- InGa2AlAs4 (Pm): r²SCAN lattice constant a 7.076 Å, lattice constant b 4.088 Å, lattice constant c 7.085 Å, density 4.991 g/cm³, mean distance to the nearest neighbour 2.475 Å, β of the conventional cell 109.4 °